Computed values

Ga4C2SSe (I-4), in the Al4C2SSe lattice by M06-SX => conduction-band effective mass 0.30 mₑ
α-calcium fluoride, vacancy–vacancy defect pair (VCa–VCa) by HSE06 hybrid DFT (remark: the host may rearrange around v_Ca–v_Ca(0); shallow levels aren't counted) => highest stable charge state 0 e
TiFeRhSn (F-43m) by r2SCAN meta-GGA => color coordinate L* 76, color coordinate a* -4, CIE 1976 b* coordinate -3, CIE 1976 a,b chroma 6
Cd5SSeTe3 (Cm) by r2SCAN meta-GGA => lattice parameter a 23.35 Å, length of lattice vector b 4.481 Å, unit-cell parameter c 6.294 Å, density 5.530 g/cm^3, mean nearest-neighbour (NN) spacing 2.688 Å, lattice parameter β (conventional cell) 105.6 °
2H-WS2 (P63/mmc), Ta on W's site next to a vacancy of S by HSE06 hybrid DFT => total magnetic moment in charge state -1 0 μ_B
TeSe (P1), neutral Se vacancy, site 1a at 0.5 0.23 0.68, Se-rich by r2SCAN+rVV10 => energy of formation 1.10 eV
NaLiZnF4 (Cmcm) by r2SCAN meta-GGA => formation energy per atom -2.81 eV/atom
AlRuF6 (R-3) by r2SCAN meta-GGA => incompressibility 48 GPa